DFT results

[PBE] Sr7UGe8 (Cmm2, No. 35): density ρ = 5.23 g/cc, formation energy with respect to competing phases = 81 meV atom⁻¹, cohesive energy = 3.46 eV/atom, electronic density of states at the Fermi level N(EF) = 0.57 per eV per atom
[PBE] NaSrBi (P-62m, No. 189): density ρ = 5.17 g/cc, formation energy with respect to competing phases = -73 meV atom⁻¹, cohesive energy = 2.49 eV/atom
[r²SCAN] AlBO3 (Pna21, No. 33): density ρ = 3.70 g/cc, formation energy with respect to competing phases = 54 meV atom⁻¹, cohesive energy = 6.57 eV/atom
[PBE] Hf2TaN4 (Cmmm, No. 65): density ρ = 11.02 g/cc, formation energy with respect to competing phases = 54 meV atom⁻¹, cohesive energy = 7.38 eV/atom, electronic density of states at the Fermi level N(EF) = 0.19 per eV per atom
[PBE] SrAuBi (P63mc): density ρ = 8.96 g/cc, formation energy with respect to competing phases = -72 meV atom⁻¹, cohesive energy = 3.14 eV/atom, electronic density of states at the Fermi level N(EF) = 0.05 per eV per atom
[r²SCAN] CsCl-type CaO: density ρ = 3.81 g/cc, formation energy with respect to competing phases = 477 meV atom⁻¹; vs observed: CaO (cubic, Fm-3m): density = 3300 kg/m³ (293 K)
[r²SCAN] SiC (Imm2, No. 44): density ρ = 2.950 g/cc, mean distance to the closest neighbouring atom = 1.753 Å, a = 3.068 Å, b lattice parameter = 5.636 Å, c = 5.221 Å, average of the 4 shortest interatomic distances from the C site = 1.835 Å; vs observed: SiC (4-layer polytype, P63mc): density = 3.2 g/cm³ (ceramic, sintered, mixed 4H/6H, powder with 1.69 wt% O)
[PBE] CaAlBO4 (I-4, No. 82): density ρ = 2.95 g/cc, formation energy with respect to competing phases = 174 meV atom⁻¹, cohesive energy = 6.17 eV/atom
[r2SCAN+rVV10] SbO(PO4) (C2/c): density ρ = 4.49 g/cc, formation energy with respect to competing phases = -105 meV atom⁻¹, cohesive energy = 4.93 eV/atom
[r2SCAN+D4] ThNCl (P4/nmm, No. 129): density ρ = 8.07 g/cc, formation energy with respect to competing phases = -323 meV atom⁻¹
[r2SCAN+rVV10] NH4VCl3 (Cmcm, No. 63): density ρ = 2.36 g/cc, formation energy with respect to competing phases = -4 meV atom⁻¹, cohesive energy = 3.62 eV/atom
[r2SCAN+U] HgFe2NbO6 (P-1, No. 2): density ρ = 4.96 g/cc, formation energy with respect to competing phases = 63 meV atom⁻¹
[r²SCAN] NaEuGaS3 (C2/m, No. 12): density ρ = 3.95 g/cc, cohesive energy = 3.97 eV/atom
[PBE] double perovskite Ba2ScTaO6 (Fm-3m, No. 225): density ρ = 6.96 g/cc, formation energy with respect to competing phases = -76 meV atom⁻¹, cohesive energy = 6.67 eV/atom
[r²SCAN] Cr2F5 (C2/c, No. 15): density ρ = 3.70 g/cc, formation energy with respect to competing phases = 28 meV atom⁻¹, cohesive energy = 4.55 eV/atom
[PBE] LiInO2 (I41/amd): density ρ = 5.61 g/cc, formation energy with respect to competing phases = -28 meV atom⁻¹, cohesive energy = 4.24 eV/atom
[PBEsol] antifluorite Mg2Sn: density ρ = 3.629 g/cc, mean distance to the closest neighbouring atom = 2.919 Å, a = 6.741 Å, average of the 8 shortest interatomic distances from the Sn site = 2.919 Å; vs observed: density = 3.6 g/cm³ (antifluorite), a = 6.75 Å (antifluorite)
[r²SCAN] Be(OH)F (Pmn21): density ρ = 2.39 g/cc, cohesive energy = 4.86 eV/atom
[r²SCAN] LaNi2Sb2 (I4/mmm, No. 139): density ρ = 8.05 g/cc, formation energy with respect to competing phases = 45 meV atom⁻¹, cohesive energy = 4.36 eV/atom, electronic density of states at the Fermi level N(EF) = 0.40 per eV per atom
[r2SCAN+D4] (C2H8N)2(Br2)Br2 (C2/m, No. 12): density ρ = 2.19 g/cc, formation energy with respect to competing phases = 80 meV atom⁻¹
[r2SCAN+rVV10] Th2CPo (R-3m, No. 166): density ρ = 11.13 g/cc, formation energy with respect to competing phases = -86 meV atom⁻¹, cohesive energy = 6.53 eV/atom, electronic density of states at the Fermi level N(EF) = 0.18 per eV per atom
[r²SCAN] Ti4MoAl5 (P4/mmm, No. 123): density ρ = 4.43 g/cc, cohesive energy = 4.60 eV/atom, electronic density of states at the Fermi level N(EF) = 0.63 per eV per atom
[r²SCAN] AlSiCN (P3m1): density ρ = 3.24 g/cc, formation energy with respect to competing phases = 38 meV atom⁻¹, cohesive energy = 6.09 eV/atom
[r²SCAN] Al2AsTe (P63/mmc, No. 194): density ρ = 3.83 g/cc, formation energy with respect to competing phases = 40 meV atom⁻¹, cohesive energy = 3.59 eV/atom